DFT results

Task: estimate the r2SCAN result for Ag7Au3Al in P3m1.
Answer: average net Bader charge per Ag atom -0.01 e, average net Bader charge per Au atom -0.41 e and average net Bader charge per Al atom 1.32 e

Q: What does r2SCAN give for a neutral Zr vacancy in ZrAu2 in I4/mmm (Zr-rich limit)?
A: The ΔEf without atomic relaxation is 2.18 eV and the change in net magnetisation is 2 μ_B.

Task: estimate the HSE06 result for B2 EuS.
Answer: theoretical smallest valence-to-conduction band separation at the same k-point 1.03 eV

Q: What does r2SCAN give for RuPd7 in Fm-3m?
A: The bare Drude plasma energy is 3.60 eV, the lowest-energy plasmon is 7.97 eV, the quasi-static Q_LSPR (−ε1/ε2) at 633 nm is 0.91, the solar absorptance of an opaque sample is 24 %, the visible light transmission (VLT) through a 10 nm film is 19 % and the absorptive part ε2 of the interband dielectric function averaged from 800 to 2500 nm is 86.